Simulation summary

Crystal	Space group	System	Theory	E_surf [J/m^2]
orthorhombic Pt₂GeSi (100) surface	Pmn2₁	5.4 Å film	GGA-PBEsol	1.53